Simulation summary

* Ruddlesden-Popper Sr2ZrO4 (space group I4/mmm), electrons: r2SCAN + SOC peak thermoelectric power factor per relaxation time at 300 K 9.1 ×10¹⁰ W/(m K² s), peak thermoelectric power factor per relaxation time at 600 K 18 ×10¹⁰ W/(m K² s), peak thermoelectric power factor per relaxation time at 900 K 27 ×10¹⁰ W/(m K² s)